r2SCAN meta-GGA predicts that cubic HoIn<sub>3</sub> [Pm-3m] has an energy above the convex hull of 0.0 meV per atom, a DOS(E<sub>F</sub>) of 0.47 per eV per atom, a bare linear specific-heat coefficient γ<sub>b</sub> of 4.40 mJ/(mol K²) and a mass density of 8.75 g/cm^3.

PBEsol+DMFT predicts that orthorhombic Fe<sub>2</sub>YO [Imma] (-0.5% uniaxial strain along [010]) (remark: doubtful: the result may have an error that comes from the set-up or the analysis) has an electronic specific heat coefficient C<sub>el</sub>/T of 26.316 mJ/(mol K²).

PBEsol+DMFT gives tetragonal MgMnZn [P4/nmm] an electronic specific heat coefficient C<sub>el</sub>/T of 8.499 mJ/(mol K²).

r2SCAN meta-GGA gives TiPd9Cu2 [P4/mmm] an energy above the convex hull of 35 meV per atom, a cohesive energy E<sub>c</sub> of 4.38 eV/atom, a DOS(E<sub>F</sub>) of 0.87 per eV per atom, a bare linear specific-heat coefficient γ<sub>b</sub> of 24.6 mJ/(mol K²) and a mass density of 10.9 g/cm^3.

r2SCAN meta-GGA gives Y5IrIn4 [P4/mmm] an energy above the convex hull of 34 meV per atom, a cohesive energy E<sub>c</sub> of 4.40 eV/atom, a DOS(E<sub>F</sub>) of 0.45 per eV per atom, a bare linear specific-heat coefficient γ<sub>b</sub> of 10.6 mJ/(mol K²), a mass density of 7.23 g/cm^3 and a formation enthalpy with spin-orbit coupling of -0.669 eV/atom.

PBEsol+DMFT predicts that a (0001) film of CoNi2 (about 12 Å thick ({111} on the underlying cubic axes)) has an electronic specific heat coefficient C<sub>el</sub>/T of 68.67 mJ/(mol K²).

r2SCAN meta-GGA predicts that rhombohedral MnCu<sub>8</sub>Zn<sub>6</sub> [R-3] has an energy above the convex hull of 80 meV per atom, a cohesive energy E<sub>c</sub> of 2.90 eV/atom, a DOS(E<sub>F</sub>) of 0.29 per eV per atom, a bare linear specific-heat coefficient γ<sub>b</sub> of 10.3 mJ/(mol K²) and a mass density of 8.31 g/cm^3.

r2SCAN meta-GGA predicts that Au<sub>5</sub>Sn alloyed with Pd at 2 of 20 Au positions and Al at 1 of 4 Sn positions (remark: it fails the test of stability) has a relative formation volume of -2.87 %, a ΔH<sub>f</sub> of -0.112 eV/atom and a decomposition energy (compound minus competing phases) of 0.046 eV/atom.

r2SCAN, harmonic, at constant volume gives trigonal AlGeO<sub>3</sub> [P-31m] a harmonic vibrational heat capacity at 298 K calculated with r2SCAN of 84.0 J/(mol K).

r2SCAN+rVV10 gives amorphous Sn59In41 oxide (remark: a learned potential made the glass) a phonon entropy S<sub>ph</sub> (T = 300 K) of 2.49 k_B per atom and a zero-point vibrational energy (ZPVE) of 65.6 meV per atom.

GGA-PBEsol predicts that MoSi2-type Ti<sub>2</sub>Pd has a lowest optical-branch frequency at the BZ center (negative for an imaginary mode) of 158.3 cm⁻¹, an average linear thermal expansion coefficient at 300 K of 9.525 ppm/°C, a thermodynamic Grüneisen parameter γ<sub>th</sub> at 300 K of 1.756, a constant-pressure heat capacity at 300 K of 71.88 J/(mol K) and an entropy at 298.15 K of 94.86 J/(mol K).

r2SCAN+rVV10 gives monoclinic ordered Hg<sub>0.5</sub>Cd<sub>0.5</sub>Te [Cm] a constant-volume heat capacity at 50 K of 28.8 J/(mol K), a constant-volume heat capacity at 100 K of 41.8 J/(mol K), a constant-volume heat capacity at 200 K of 47.6 J/(mol K), a constant-volume heat capacity at 298 K of 48.8 J/(mol K), a constant-volume heat capacity at 600 K of 49.6 J/(mol K) and a constant-volume heat capacity at 1000 K of 49.8 J/(mol K).

r2SCAN+rVV10 predicts that tetragonal Rb<sub>2</sub>PdBr<sub>5</sub> [P4/mmm] has an energy above the convex hull of 7 meV per atom, a cohesive energy E<sub>c</sub> of 2.91 eV/atom, a DOS(E<sub>F</sub>) of 0.07 per eV per atom, a bare linear specific-heat coefficient γ<sub>b</sub> of 1.28 mJ/(mol K²) and a mass density of 4.13 g/cm^3.

r2SCAN meta-GGA predicts that tetragonal FeNi<sub>4</sub>Zn<sub>5</sub> [P4/mmm] has an energy above the convex hull of 26 meV per atom, a cohesive energy E<sub>c</sub> of 3.26 eV/atom, a DOS(E<sub>F</sub>) of 0.35 per eV per atom, a bare linear specific-heat coefficient γ<sub>b</sub> of 8.3 mJ/(mol K²) and a mass density of 8.70 g/cm^3.

PBEsol+DMFT gives trigonal ordered Ta<sub>0.5</sub>Nb<sub>0.5</sub>N [P31m] an electronic specific heat coefficient C<sub>el</sub>/T of 0.672 mJ/(mol K²).

r2SCAN+rVV10 gives non-crystalline 80ZnO-20WO<sub>3</sub> (mol%) (remark: a learned potential made the glass) a phonon entropy S<sub>ph</sub> (T = 300 K) of 2.83 k_B per atom and a zero-point vibrational energy (ZPVE) of 63.0 meV per atom.

PET-MAD, harmonic, on a structure that the potential relaxed and DFT didn't predicts that RuNb2O6 [Pbcn] has an upper edge divided by lower edge of the lowest-frequency gap in the phonon spectrum computed with a machine-learning force field (1 without a gap) of 1.03, a zero-point energy from a machine-learned potential of 66.7 meV per atom and a S<sub>vib</sub> (298 K, MLIP) of 163.8 J/(mol K).

PBEsol+DMFT gives orthorhombic SrNi<sub>2</sub>Si<sub>2</sub>N [Fmmm] an electronic specific heat coefficient C<sub>el</sub>/T of 5.838 mJ/(mol K²).

r2SCAN meta-GGA gives tetragonal V<sub>6</sub>MoFe [P4/mmm] an energy above the convex hull of 32 meV per atom, a cohesive energy E<sub>c</sub> of 4.84 eV/atom, a DOS(E<sub>F</sub>) of 0.99 per eV per atom, a bare linear specific-heat coefficient γ<sub>b</sub> of 18.64 mJ/(mol K²) and a mass density of 7.18 g/cm^3.

r2SCAN meta-GGA gives Ti3Cu2 [I4/mmm] an energy above the convex hull of 56 meV per atom, a cohesive energy E<sub>c</sub> of 4.44 eV/atom, a DOS(E<sub>F</sub>) of 1.11 per eV per atom, a bare linear specific-heat coefficient γ<sub>b</sub> of 13.15 mJ/(mol K²) and a mass density of 6.10 g/cm^3. When Cu0.4Ti0.6 (alloy, amorphous) is measured, the Sommerfeld coefficient is 4.79 mJ/(mol K²) (melt-spun ribbon, pulse calorimetry).

first-order quasi-harmonic phonons in HSE06 (with r2SCAN's k-mesh correction) predicts that rhombohedral Ba<sub>7</sub>Ti<sub>2</sub>Nb<sub>4</sub>O<sub>21</sub> [R-3m] has a HSE06 direction-averaged linear CTE at 300 K of 12.4 ppm/°C, a mean α<sub>L</sub> (HSE06, 300–1000 K) of 13.4 ppm/°C, an average Grüneisen parameter at 300 K (HSE06) of 1.85, a thermal pressure coefficient γ<sub>V</sub> at 300 K calculated with HSE06 of 4.39 MPa/K, a HSE06-calculated bulk modulus in the Reuss approximation at T = 300 K of 113.7 GPa and a constant-pressure heat capacity C<sub>p</sub> at 300 K (HSE06) of 697 J/(mol K).

r2SCAN meta-GGA gives rhombohedral LaCr<sub>4</sub>Se<sub>8</sub> [R-3m] a constant-volume heat capacity at 50 K of 105 J/(mol K), a constant-volume heat capacity at 100 K of 216 J/(mol K), a constant-volume heat capacity at 200 K of 289 J/(mol K), a constant-volume heat capacity at 298 K of 307 J/(mol K), a constant-volume heat capacity at 600 K of 320 J/(mol K) and a constant-volume heat capacity at 1000 K of 322 J/(mol K).

r2SCAN+rVV10 gives tetragonal Tl<sub>2</sub>PbCuCl<sub>6</sub> [I4mm] an energy above the convex hull of 69 meV per atom, a cohesive energy E<sub>c</sub> of 3.09 eV/atom, a DOS(E<sub>F</sub>) of 0.15 per eV per atom, a bare linear specific-heat coefficient γ<sub>b</sub> of 3.6 mJ/(mol K²), a mass density of 5.50 g/cm^3 and a formation enthalpy with spin-orbit coupling of -1.045 eV/atom.

r2SCAN meta-GGA predicts that Pd4Pt3Cu [C2/m] has an energy above the convex hull of 29 meV per atom, a cohesive energy E<sub>c</sub> of 4.71 eV/atom, a DOS(E<sub>F</sub>) of 1.36 per eV per atom, a bare linear specific-heat coefficient γ<sub>b</sub> of 25.60 mJ/(mol K²), a mass density of 15.18 g/cm^3 and a formation enthalpy with spin-orbit coupling of -0.054 eV/atom.

r2SCAN meta-GGA gives monoclinic Sc<sub>2</sub>Ti<sub>2</sub>C<sub>3</sub> [C2/m] an energy above the convex hull of 50 meV per atom, a cohesive energy E<sub>c</sub> of 6.51 eV/atom, a DOS(E<sub>F</sub>) of 0.43 per eV per atom, a bare linear specific-heat coefficient γ<sub>b</sub> of 7.14 mJ/(mol K²) and a mass density of 4.05 g/cm^3.

r2SCAN meta-GGA predicts that TaNb3Ni2 [Fmm2] has an energy above the convex hull of 1 meV per atom, a cohesive energy E<sub>c</sub> of 6.28 eV/atom, a DOS(E<sub>F</sub>) of 1.10 per eV per atom, a bare linear specific-heat coefficient γ<sub>b</sub> of 15.60 mJ/(mol K²), a mass density of 10.27 g/cm^3 and a formation enthalpy with spin-orbit coupling of -0.192 eV/atom.

r2SCAN meta-GGA gives orthorhombic Ce<sub>3</sub>Rh<sub>3</sub>Si<sub>2</sub> [Pnma] an energy above the convex hull of 10 meV per atom, a cohesive energy E<sub>c</sub> of 5.66 eV/atom, a DOS(E<sub>F</sub>) of 1.07 per eV per atom, a bare linear specific-heat coefficient γ<sub>b</sub> of 20.16 mJ/(mol K²) and a mass density of 7.92 g/cm^3.

r2SCAN meta-GGA gives Pb-alloyed AuSn<sub>2</sub> (Pb site fraction 2/16 on the Sn sublattice) a relative formation volume of 2.20 %, a ΔH<sub>f</sub> of -0.150 eV/atom and a decomposition energy (compound minus competing phases) of 0.010 eV/atom.

r2SCAN meta-GGA predicts that orthorhombic SrHf<sub>2</sub>N<sub>3</sub> [Immm] has an energy above the convex hull of 43 meV per atom, a cohesive energy E<sub>c</sub> of 6.49 eV/atom, a DOS(E<sub>F</sub>) of 0.27 per eV per atom, a bare linear specific-heat coefficient γ<sub>b</sub> of 3.84 mJ/(mol K²), a mass density of 9.21 g/cm^3 and a formation enthalpy with spin-orbit coupling of -1.678 eV/atom.

PBEsol+DMFT gives Ruddlesden–Popper Sr<sub>3</sub>V<sub>2</sub>O<sub>7</sub> [I4/mmm] (+2.4% uniaxial strain along [100]) an electronic specific heat coefficient C<sub>el</sub>/T of 21.46 mJ/(mol K²).

PBEsol+DMFT gives A15 Cr<sub>3</sub>Ir an electronic specific heat coefficient C<sub>el</sub>/T of 22.588 mJ/(mol K²).

r2SCAN, quasi-harmonic to first order, at constant pressure, with the electrons' part, if any predicts that rhombohedral CsYSc<sub>4</sub>Zr<sub>2</sub>N<sub>8</sub> [R-3m] has a heat capacity at constant pressure at 300 K (r2SCAN) of 323 J/(mol K).